Formula	Symmetry	Case	Theory	Result
Ta6NbAl	I212121	temperature: 300	self-consistent phonons (a learned potential corrected by PBEsol, on DFT's structure as the potential relaxed it when warm)	static ω<sub>min</sub> in the superlattice (300 K, SCPH, PBEsol-corrected MLIP) 32 cm^-1; static SCPH frequency of the lowest cell-doubling mode at 300 K with a PBEsol-corrected potential 56 cm^-1; static SCPH frequency of the lowest Γ-point optical mode at 300 K with a PBEsol-corrected potential 84 cm^-1; anharmonicity score σ^A at T = 300 K from SCPH using an ML potential corrected to PBEsol 0.13; V<sub>atom</sub> (300 K, SCPH, PBEsol-corrected machine-learned force field) 17.59 Å³ per atom; F<sub>vib</sub>(300 K) from SCPH with a PBEsol-corrected MLIP -30.6 meV per atom
MgZnF<sub>4</sub>	I4<sub>1</sub>md	-	DFT (PBEsol)	volume per atom 11.3 Å³ per atom